SrBi2O3(TeO3) in R3 by r²SCAN shifted to the HSE06 gap + SOC => direct optical absorption onset E_onset at 1 μm⁻¹ 3.30 eV, theoretical energy difference ΔE (absorption onset minus band gap) 0.18 eV, direct optical absorption onset E_onset at 10 μm⁻¹ 3.30 eV, optical absorption coefficient for vertical transitions at a wavelength of 589 nm 0.00 per μm, limiting efficiency of a 0.5-micrometre-thick solar cell based on the direct absorption spectrum 2.1 %
barium calcium chromium nitride (Ba2CaCrN4) in Pmmn by DFT-r2SCAN => average volume of barium atoms by Bader partitioning 25.5 Å3, average volume of calcium atoms by Bader partitioning 14.3 Å3, average volume of chromium atoms by Bader partitioning 8.0 Å3, average volume of nitrogen atoms by Bader partitioning 17.6 Å3
Ti-Ni-Ag compound Ti8Ni3Ag in P4/mmm by DFT-PBEsol => lowest q = 0 optical phonon frequency ν_opt (minus sign if imaginary) 57.64 cm⁻¹
CaMg8Cu4 in I4/mmm by DFT-r2SCAN => Cu 3d electron count per atom (filled states) 9.8, centroid of the occupied Cu 3d PDOS (E_F = 0) -3.07 eV
NbVCTe2 in P3m1 by r²SCAN+rVV10 => V_zz(Nb) 0.78 ×10²¹ V/m², (V_xx − V_yy)/V_zz at the Nb site 0.00, magnitude of the Nb quadrupole coupling constant 6.07 MHz, maximum niobium nuclear quadrupole resonance (NQR) frequency 1.01 MHz, V_zz(V) -0.62 ×10²¹ V/m², (V_xx − V_yy)/V_zz at the V site 0.00
Mg5Rh2Zn5 in C2/m by DFT-r2SCAN => plasma energy 5.33 eV, root mean square (RMS) electron velocity on the Fermi surface 6.80 ×10⁵ m/s, product of electrical resistivity ρ and carrier mean free path λ 12.8 ×10⁻¹⁶ Ω m², lowest plasma frequency ω_p 3.41 eV, Drude plasma energy (maximum over directions) 6.18 eV, ρ_0λ along the best axis 10.0 ×10⁻¹⁶ Ω m²
thallium silver palladium bromide (TlAg2PdBr8) in P2/m by r²SCAN+rVV10 => Fermi-level density of states g(E_F) in the presence of SOC 0.23 per eV per atom
orthorhombic As2O5(101) on tetragonal AgAlS2(110) by r²SCAN+rVV10 => interfacial work of separation 1.55 J/m^2, shortest interfacial contact distance 1.73 Å, interface dipole potential -0.57 eV
a-SiAlOxNy (Si:Al = 71:29, O:N = 29:71) by r²SCAN+rVV10 (remark: a learned potential made the glass) => mass density ρ_m 2.98 g/cc
cesium copper technetium oxide (CsCuTc2O8) in P-3 by DFT-r2SCAN => distance to the convex hull 9 meV atom⁻¹, cohesive energy 4.88 eV/atom, crystallographic density D_x 4.09 g/cc
trigonal CaZn2P2(0001) on InSe(0001) [P-6m2] by r²SCAN+rVV10 => interfacial work of separation 0.45 J/m^2, shortest interfacial contact distance 2.75 Å, interface dipole potential 0.48 eV
weberite-type La3TaO7, (110) facet, a half-occupied layer of O termination above 2 O and La, from the bulk band edges by DFT-HSE06 => valence band maximum below the vacuum level 6.51 eV